First-principles data

orthorhombic SnCd2F6 [Cmmm] / DFT-PBE / cell volume V: 531.3 Å³ / number of atoms in the cell: 36
rhombohedral Hf3RhS6 [R-3] / DFT-PBEsol / cell volume V (hexagonal axes): 556.4 Å³ / number of formula units Z: 3
tetragonal NbTi3N4 [P4/mmm] / DFT-PBEsol / cell volume V (Z = 1): 77.08 Å³ / volume per atom: 9.635 Å³
TePI [P3m1] / rVV10 / cell volume V (Z = 1): 91.88 Å³